First-principles data

Calculations on Y₃GaC [#74] with DFT (r2SCAN) yield a ρ × λ (worst axis) of 190 ×10⁻¹⁶ Ω m².
With DFT (r2SCAN), we obtain for Ti₂V₂Co [#139] a ρ × λ (worst axis) of 41.6 ×10⁻¹⁶ Ω m².
Calculations on Ga2Al [P4/mmm] with DFT (r2SCAN) yield a ρ × λ (worst axis) of 7.13 ×10⁻¹⁶ Ω m².
Calculations on YCu₆Si₂ [#123] with DFT (r2SCAN) yield a ρ × λ (worst axis) of 11.8 ×10⁻¹⁶ Ω m².
With DFT (r2SCAN), we obtain for Mg₅CuZn₄ [#123] a ρ × λ (worst axis) of 10.2 ×10⁻¹⁶ Ω m².
With DFT (r2SCAN), we obtain for NiRhGaAl [#47] a ρ × λ (worst axis) of 14.8 ×10⁻¹⁶ Ω m².
Calculations on Ti2TaGe6 [C222] with DFT (r2SCAN) yield a ρ × λ (worst axis) of 20.0 ×10⁻¹⁶ Ω m².
Calculations on PdAgAu4 [C2/m] with DFT (r2SCAN) yield a ρ × λ (worst axis) of 12.4 ×10⁻¹⁶ Ω m².